Calculations on TiNbWAl5 (space group P4/mmm) with GGA-PBEsol yield a unit cell volume (8 atoms) of 125.1 Å³ and a volume per atom of 15.64 Å³.

With r²SCAN, we obtain for Cu3GaO3 (space group C2/m) a unit cell volume of 919.0 Å³ and a number of formula units Z of 12.

With r²SCAN, we obtain for Ga5Ge2Bi (space group R-3m) a unit cell volume (hexagonal axes) of 6096 Å³ and a number of atoms in the cell of 240.

With GGA-PBEsol, we obtain for Pd6AuZn2 (space group Fmmm) a unit cell volume of 522.0 Å³ and a number of formula units Z of 4.

With r²SCAN, we obtain for BaVNiAs2 (space group I-4m2) a unit cell volume of 212.3 Å³, a number of atoms in the cell of 10 and a volume per atom of 21.23 Å³.

With r²SCAN, we obtain for LiZrRuAs (space group F-43m) a unit cell volume of 238.7 Å³ and a number of formula units Z of 4.

Calculations on NaRhSi (space group P4/nmm) with r²SCAN yield a unit cell volume (Z = 2) of 113.0 Å³ and a volume per atom of 18.83 Å³.

Calculations on Ag44O15 (space group P2/m) with r²SCAN yield a unit cell volume of 896.8 Å³ and a number of atoms in the cell of 59.

Calculations on ordered W0.5Mo0.5O3 (space group Pm) with r²SCAN+rVV10 yield a unit cell volume (8 atoms) of 98.24 Å³ and a volume per atom of 12.28 Å³.

With r²SCAN, we obtain for BaSr5As3 (space group P1) a unit cell volume (45 atoms) of 1632 Å³.

With r²SCAN, we obtain for TiNi5As (space group P4/mmm) a unit cell volume (Z = 1) of 85.76 Å³.

With HSE, we obtain for Mg2GeTe4 (space group I-42m) a unit cell volume of 494.8 Å³ and a number of atoms in the cell of 14.

With GGA-PBEsol, we obtain for Ru2Sn3Pb (space group Fmm2) a unit cell volume of 473.9 Å³ and a number of formula units Z of 4.

Calculations on KPtUS3 (space group Cmcm) with r²SCAN yield a unit cell volume of 566.6 Å³ and a number of atoms in the cell of 24.

Calculations on rhombohedral barium cerium oxide with GGA-PBE yield a unit cell volume (hexagonal axes) of 523.5 Å³, a number of atoms in the cell of 30 and a volume per atom of 17.45 Å³.

Calculations on Zn4Sn2TeSe5 (space group C2/m) with r²SCAN yield a unit cell volume of 534.5 Å³ and a number of atoms in the cell of 24.

With MACE-MPA-0 (machine-learned potential), we obtain for CdSbO2Cl (space group P21/m) a unit cell volume of 186.1 Å³ and a number of formula units Z of 2.

Calculations on zinc telluride (space group P63mc) with Stillinger-Weber (force field) yield a unit cell volume (Z = 4) of 227.1 Å³ and a volume per atom of 28.38 Å³.

With r²SCAN+rVV10, we obtain for BeAl2Po4 (space group I-4) a unit cell volume (14 atoms) of 440.4 Å³ and a volume per atom of 31.46 Å³.

With r²SCAN+U, we obtain for FeSn2F11 (space group Ibam) a unit cell volume of 723.5 Å³, a number of formula units Z of 4 and a volume per atom of 12.92 Å³.

With r²SCAN, we obtain for CaNi2Zn3 (space group P6/mmm) a unit cell volume of 276.7 Å³ and a number of formula units Z of 3.

With r²SCAN, we obtain for Pm2HgSe (space group P4/mmm) a unit cell volume (Z = 1) of 113.0 Å³.

Calculations on W2MoSe9 (space group Cmmm) with WC yield a unit cell volume (24 atoms) of 771.1 Å³ and a volume per atom of 32.13 Å³.

With GGA-PBEsol, we obtain for SnGeBi2Te5 (space group Cm) a unit cell volume (Z = 2) of 584.0 Å³.

With r²SCAN, we obtain for CsNa2As (space group R3m) a unit cell volume (hexagonal axes, Z = 3) of 445.3 Å³.

Calculations on TcIr8 (space group I4/mmm) with r²SCAN+rVV10 yield a unit cell volume (Z = 2) of 253.1 Å³.

With GGA-PBE, we obtain for Nb2SiN (space group P4/mmm) a unit cell volume of 55.98 Å³ and a number of atoms in the cell of 4.

With EAM (force field), we obtain for Zr4CoPd (space group P4/mmm) a unit cell volume (6 atoms) of 117.7 Å³ and a volume per atom of 19.62 Å³.

With rev-vdW-DF2, we obtain for MgSnO2 (space group P4/nmm) a unit cell volume (8 atoms) of 118.9 Å³.

With r²SCAN+rVV10, we obtain for CsNdZnTe3 (space group Cmcm) a unit cell volume of 889.7 Å³ and a number of formula units Z of 4.

With MACE-MPA-0 (machine-learned potential), we obtain for Hf3TaCN3 (space group Pmmm) a unit cell volume of 92.47 Å³ and a number of formula units Z of 1.

With GGA-PBEsol, we obtain for Ni2TlS2 (space group I4/mmm) a unit cell volume (10 atoms) of 173.3 Å³.